Computed values

Crystal; Symmetry; Case; Theory; Largest ratio of power factor to scattering time at 300 K [×10¹⁰ W/(m K² s)]; Largest ratio of power factor to scattering time at 600 K [×10¹⁰ W/(m K² s)]; Largest ratio of power factor to scattering time at 900 K [×10¹⁰ W/(m K² s)]
ScNaGe2O6 pyroxene; -; electrons; HSE06 + spin-orbit coupling; 2.8; 7.8; 14
CuNaTe; P4/nmm, no. 129; electrons; HSE06 + spin-orbit coupling; 1.7; 12; 36